Calculated properties

According to r2SCAN+rVV10, SiAs₂S₅ [P1̄] has a volume of the unit cell of 1533 Å³ and a number of formula units Z of 8.
At the rev-vdW-DF2 level, Th₂Se₅ [P4₂/nmc] shows a volume of the conventional unit cell (Z = 2) of 340.8 Å³.
According to r2SCAN+rVV10, TeSbI [P3m1] has a unit cell volume of 109.6 Å³ and a number of formula units Z of 1.
At the r2SCAN+U level, Cu₃WO₅ [Amm2] shows a volume of the conventional unit cell of 918.0 Å³ and a number of formula units Z of 8.
According to r2SCAN+U, sodium iron trifluoride (NaFeF₃) [Cmcm] has a volume of the unit cell (Z = 4) of 234.2 Å³.
At the r2SCAN level, tantalum dioxide (TaO₂) [I4₁/a] shows a unit cell volume of 559.4 Å³ and a number of formula units Z of 16.
At the HSE06 level, In₅AlN₆ [P3m1] shows a unit cell volume of 175.2 Å³ and a number of formula units Z of 1.
According to PBE, Fe₆CuNi [P4/mmm] has a unit-cell volume of 93.67 Å³ and a number of formula units Z of 1.
According to PET-OMat-S (machine-learned potential), AgCu₂Ti₂ [R3m] has a volume of the unit cell (hexagonal axes, Z = 3) of 228.4 Å³ and a volume per atom of 15.23 Å³.
At the PBEsol level, HfNb3O8 [C222] shows a unit cell volume (Z = 2) of 293.1 Å³ and a volume per atom of 12.21 Å³.
At the r2SCANh level, GdNi [Cmcm] shows a volume of the conventional unit cell (8 atoms) of 163.0 Å³.
At the PBEsol level, Ti₄Ru [I4/m] shows a cell volume of 155.3 Å³ and a number of formula units Z of 2.
According to r2SCAN, Hf₂MnPt [P4/mmm] has a volume of the conventional unit cell (Z = 1) of 71.16 Å³.
At the r2SCAN level, Hf₂Ge [I4/mcm] shows a cell volume of 230.3 Å³ and a number of formula units Z of 4.
At the PBEsol level, SnHf₂SiO₈ [Imm2] shows a unit cell volume of 268.0 Å³ and a number of formula units Z of 2.
According to r2SCAN, Zr₃PtNiMnAl₃ [P6̄] has a volume of the conventional unit cell of 148.2 Å³, a number of atoms in the cell of 9 and a volume per atom of 16.46 Å³.
According to PBEsol, Mg4GeS5 [I4] has a unit cell volume of 357.3 Å³ and a number of formula units Z of 2.
According to r2SCAN, Mn₇Fe₃ [P2₁] has a conventional cell volume of 269.4 Å³, a number of formula units Z of 2 and a volume per atom of 13.47 Å³.
At the r2SCAN level, Th₂CdP₂O₂ [P4̄m2] shows a unit cell volume of 136.7 Å³, a number of atoms in the cell of 7 and a volume per atom of 19.53 Å³.
At the PET-MAD-S 1.6 (machine-learned potential) level, KNaMg2Bi2 [P4mm] shows a unit cell volume of 188.0 Å³, a number of atoms in the cell of 6 and a volume per atom of 31.33 Å³.
According to SevenNet-l3i5 (machine-learned potential), orthorhombic lanthanum tantalate has a unit cell volume (24 atoms) of 337.2 Å³ and a volume per atom of 14.05 Å³.
At the r2SCAN level, cadmium sulfite (CdSO₃) [Pnma] shows a conventional cell volume of 260.2 Å³ and a number of atoms in the cell of 20.
According to r2SCAN, ordered Ta₀.₅Nb₀.₅W₂ [Cmm2] has a unit cell volume (12 atoms) of 198.2 Å³.
At the PBEsol level, Sr₂CdAg₄Ga₃ [P4̄m2] shows a unit cell volume of 218.7 Å³ and a number of formula units Z of 1.
According to r2SCAN, TcNi2B2 [Pmmn] has a cell volume (10 atoms) of 90.90 Å³ and a volume per atom of 9.090 Å³.
According to revPBE+D3, MgCdI₄ [P2₁/m] has a cell volume V of 485.0 Å³ and a number of formula units Z of 2.
According to HSEsol, AgBiSnSe3 [P3m1] has a cell volume of 149.4 Å³ and a number of atoms in the cell of 6.
At the r2SCAN+D3(BJ) level, Cu₂ZnI₄ [I4̄2m] shows a unit cell volume of 425.3 Å³ and a number of formula units Z of 2.
At the PBEsol level, La₂AlCd [P4/mmm] shows a cell volume of 110.1 Å³ and a number of formula units Z of 1.
According to r2SCAN+rVV10, TiSn6O8 [I-4] has a unit cell volume (Z = 2) of 562.8 Å³.
At the r2SCAN level, Ge₂Sn₄SiC [Amm2] shows a unit cell volume of 401.6 Å³ and a number of atoms in the cell of 16.
At the MACE-MPA-0 (machine-learned potential) level, Zn3MnO4 [Pm-3m] shows a unit cell volume of 84.71 Å³ and a number of atoms in the cell of 8.